Simulation summary

At the r²SCAN level, orthorhombic Cu2SrO3 (Cmmm) shows an electron density of states mass of 12 m_e, an effective density of conduction states at 300 K of 1e+21 per cm³, a distance to the next conduction band of its spin of 0.00 eV, a hole mass of 1.2 m_e, a hole density of states mass of 7.5 m_e and an effective density of valence states at 300 K of 5.1e+20 per cm³. At the r²SCAN level, Ta2Fe6C (I4/mmm) shows a density of 10.41 g/cm³, an energy above competing phases of 166 meV/atom, a cohesive energy of 5.79 eV/atom and a states at Fermi level of 0.56 per eV per atom. According to r²SCAN, monoclinic Sn3Ge3Se4Te2 (Cm) (remark: doubtful) has a hole mass (harmonic mean over directions) of 0.141 m_e. According to r²SCAN, tetragonal Ga5RuZr (P4/mmm) has a plasma frequency of 5.33 eV, a rms Fermi velocity of 7.42 ×10⁵ m/s, a resistivity times mean free path of 13.5 ×10⁻¹⁶ Ω m², a lowest plasma frequency of 4.87 eV, a highest plasma frequency of 5.55 eV and a resistivity times mean free path along best axis of 12.2 ×10⁻¹⁶ Ω m². According to r²SCAN, monoclinic zirconium molybdate (ZrMo2O8) (C2/c) has a shortest distance from Zr to its first shell of neighbours of 2.128 Å and a longest distance from Zr to its first shell of neighbours of 2.311 Å. At the r²SCAN+U level, triclinic TiCrCuO4 (P-1) (remark: the magnetic order is undecided) shows a largest atomic moment of 2.46 μB, a magnetisation of 0.00 T and a lead of parallel spins over the best other order of -2 meV per magnetic atom. According to r²SCAN+rVV10, trigonal Ag3CsSeS (P3m1) has an electron density of states mass of 0.82 m_e, an effective density of conduction states at 300 K of 1.9e+19 per cm³, a distance to the next conduction band of 0.30 eV, a hole mass of 0.68 m_e, a hole density of states mass of 1.1 m_e and an effective density of valence states at 300 K of 3e+19 per cm³. At the r²SCAN level, tetragonal AlFeCuS4 (P4122) shows a mean Bader basin volume (Cu) of 13.3 Å³, a mean Bader basin volume (Fe) of 9.2 Å³, a mean Bader basin volume (Al) of 4.5 Å³ and a mean Bader basin volume (S) of 22.3 Å³. According to r²SCAN, orthorhombic MoTaTi (Cmcm) has an elastic constant (C44) of 68.7 GPa, an elastic constant (C55) of 66.5 GPa and an elastic constant (C66) of 37.9 GPa. According to r²SCAN + SOC, electrons in Pd3PtS4 (P42/m) (remark: The undoped crystal's own electrons and holes change the coefficient by 10 μV/K or more up to 10¹⁹ per cm³ at 300 K, up to 10²⁰ at 600 K and up to 10²⁰ at 900 K, and the second set's often at heavier doping and lower temperature too. Those values hang on the gap, and on giving electrons and holes the same relaxation time. r2SCAN usually makes a gap too narrow. HSE06 gives these bands a gap of 0.76 eV) has a Seebeck coefficient at 600 K (doping 1e+18 per cm³) of -16 μV/K, a Seebeck coefficient at 600 K (doping 1e+19 per cm³) of -38 μV/K, a Seebeck coefficient at 600 K (doping 1e+20 per cm³) of -128 μV/K and a Seebeck coefficient at 600 K (doping 1e+21 per cm³) of -78 μV/K. At the r²SCAN level, YIr2Ge2 (I4/mmm) shows a resistivity times mean free path along worst axis of 23.9 ×10⁻¹⁶ Ω m². According to r²SCAN, orthorhombic IrNi2Mo (Pnma) has a formation energy of -0.17 eV/atom.